{"formula": "CuZn2SnSe4", "sg": "I-42m, #121", "xc": "r2SCAN+rVV10", "Cu–Se nearest-neighbor distance [angstrom]": 2.39, "Zn–Se nearest-neighbor distance [angstrom]": 2.46, "Sn–Se nearest-neighbor distance [angstrom]": 2.73}
{"formula": "ι-Ce7O12", "xc": "r2SCAN+U", "elastic stiffness C11 [GPa]": 228, "elastic stiffness C12 [GPa]": 118, "elastic stiffness C13 [GPa]": 98.7, "elastic stiffness C33 [GPa]": 231, "elastic stiffness C44 [GPa]": 60.2, "elastic stiffness C14 [GPa]": -4.5}
{"formula": "MgHfN2", "sg": "R-3m", "xc": "r2SCAN", "Hf–N nearest-neighbor distance [angstrom]": 2.20, "Mg–N nearest-neighbor distance [angstrom]": 2.28}
{"formula": "Fe3PdPt6", "sg": "P21/m, #11", "xc": "r2SCAN", "EFG tensor eigenvalue Vzz for Pd [×10²¹ V/m²]": -0.68, "quadrupole asymmetry parameter for palladium": 0.73, "magnitude of CQ(Pd) [MHz]": 10.9, "maximum palladium nuclear quadrupole resonance (NQR) frequency [MHz]": 3.00}
{"formula": "Cs3BP2", "sg": "C2/c, #15", "xc": "r2SCAN+rVV10", "EFG tensor eigenvalue Vzz for B [×10²¹ V/m²]": -2.90, "quadrupole asymmetry parameter for boron": 0.01, "magnitude of CQ(B) [MHz]": 2.84, "maximum boron nuclear quadrupole resonance (NQR) frequency [MHz]": 1.42, "EFG tensor eigenvalue Vzz for P [×10²¹ V/m²]": -2.32, "quadrupole asymmetry parameter for phosphorus": 0.32}
{"formula": "palladium tetrafluoride", "sg": "Fdd2, #43", "case": "at a temperature of 300 K", "xc": "r2SCAN", "third- to second-order force ratio F3/F2 in percent at classical thermal displacements": 17, "four-phonon percentage of the total scattering rate of heat-carrying phonons": 15, "tunnelling contribution as a percentage of thermal conductivity": 6}
{"formula": "Cu5Ga", "sg": "R32, #155", "xc": "r2SCAN", "product of resistivity and electron mean free path along the least favourable axis [×10⁻¹⁶ Ω m²]": 9.26}
{"formula": "YRh2In", "sg": "P4/mmm, #123", "xc": "r2SCAN", "product of resistivity and electron mean free path along the least favourable axis [×10⁻¹⁶ Ω m²]": 31.0}
{"formula": "Sc2NiP", "sg": "Amm2, #38", "xc": "r2SCAN", "elastic stiffness C44 [GPa]": 66.7, "elastic stiffness C55 [GPa]": 87.0, "elastic stiffness C66 [GPa]": 89.8}
{"formula": "Fe3Pd2", "sg": "P4/mmm, #123", "xc": "r2SCAN", "⟨q_Bader⟩(Fe) [e]": 0.39, "⟨q_Bader⟩(Pd) [e]": -0.59}
{"formula": "Sr3Pt2Sn2", "sg": "Pbcm, #57", "xc": "r2SCAN", "volume per atom [Å³ per atom]": 27.6}
{"formula": "CaNiCoF6", "sg": "P42nm, #102", "xc": "r2SCAN+U", "Pugh's ratio B/G": 3.33, "longitudinal elastic wave velocity (vl) [km/s]": 5.99, "S-wave velocity VS [km/s]": 2.77, "mean acoustic wave velocity [km/s]": 3.12, "Debye temperature θD [K]": 398, "minimum phonon thermal conductivity [W/(m K)]": 1.2}
{"formula": "ordered Cd0.8Zn0.2Se", "sg": "R3m, #160", "xc": "r2SCAN with spin–orbit coupling", "remark": "The undoped crystal's own electrons and holes change the coefficient by 10 μV/K or more up to 10¹⁸ per cm³ at 900 K, and the second set's often at heavier doping and lower temperature too. Those values hang on the gap, and on giving electrons and holes the same relaxation time. r2SCAN usually makes a gap too narrow. HSE06 gives these bands a gap of 1.45 eV", "intrinsic carrier density at 600 K [per cm³]": 8.9e+14, "intrinsic carrier density at 900 K [per cm³]": 4.6e+16}
{"formula": "C22H26O4", "sg": "P-1, #2", "xc": "r2SCAN+rVV10", "C–H nearest-neighbor distance [angstrom]": 1.08, "C–O nearest-neighbor distance [angstrom]": 1.21, "nearest-neighbour spacing d(C–C) [angstrom]": 1.35}
{"formula": "Ba2SnS3F2", "sg": "Pnma", "case": "at 300 K", "xc": "r2SCAN", "median mean free path of heat carriers [nm]": 42, "v_median of heat-carrying phonons [km/s]": 2.1, "median relaxation time τ of the heat carriers [ps]": 16}
{"formula": "YZr2In", "sg": "P4/mmm, #123", "xc": "r2SCAN", "EFG tensor eigenvalue Vzz for Y [×10²¹ V/m²]": 2.14, "quadrupole asymmetry parameter for yttrium": 0.00, "EFG tensor eigenvalue Vzz for Zr [×10²¹ V/m²]": -1.55, "quadrupole asymmetry parameter for zirconium": 0.91, "magnitude of CQ(Zr) [MHz]": 6.62, "maximum zirconium nuclear quadrupole resonance (NQR) frequency [MHz]": 1.78}
{"formula": "Ti3GeO8", "sg": "C222", "xc": "Meep, on r2SCAN with the gap of HSE06", "WGP extinction ratio at 193 nm [dB]": 38.4, "wire-grid transmission for the passed polarisation at 193 nm [%]": 29}
{"formula": "CoNiB", "sg": "Pnma", "xc": "r2SCAN", "volumetric mass density [g/cc]": 8.15, "ΔE vs. competing phases [meV atom⁻¹]": 62, "cohesive energy [eV/atom]": 5.37, "density of states at the Fermi level [per eV per atom]": 0.60}
{"formula": "diamond-cubic germanium", "case": "substitutional N paired with substitutional Ga", "xc": "HSE06", "acceptor ionization energy (0/−1) [eV]": 0.61, "charge-state transition level (0/−1) under the CBM [eV]": 0.14, "charge-state transition level (−1/−2) referenced to the VBM [eV]": 0.69, "charge-state transition level (−1/−2) under the CBM [eV]": 0.06}
{"formula": "Cr3NiP2", "sg": "Pmc21, #26", "xc": "r2SCAN", "volume per atom [Å³ per atom]": 12.3}
{"formula": "TlPu2Cl6", "sg": "C2/m, #12", "xc": "r2SCAN+U", "⟨q_Bader⟩(Tl) [e]": 0.80, "⟨q_Bader⟩(Pu) [e]": 1.84, "⟨q_Bader⟩(Cl) [e]": -0.75}
{"formula": "TaWNb2Si4Sb4", "sg": "I4mm, #107", "xc": "vdW-DF2", "density of states within about 0.4 eV of the Fermi energy [states/eV per atom]": 0.426}
{"formula": "Ga2AlAsSe2S", "sg": "Cm, #8", "xc": "MS2", "volume per atom [Å³ per atom]": 24.2}
{"formula": "a-O0.6Sc0.4", "case": "Cu interstitial defect, mean across sites", "xc": "HSE06", "remark": "this method missed its lab check; a learned potential made the glass", "vertical defect level above Ev, charge state +3 to +2 [eV]": 1.91, "vertical defect level below Ec, charge state +3 to +2 [eV]": 3.58, "vertical defect level above Ev, charge state +2 to +1 [eV]": 3.77, "vertical defect level below Ec, charge state +2 to +1 [eV]": 1.72, "vertical defect level above Ev, charge state +1 to +2 [eV]": 0.64, "vertical defect level below Ec, charge state +1 to +2 [eV]": 4.85}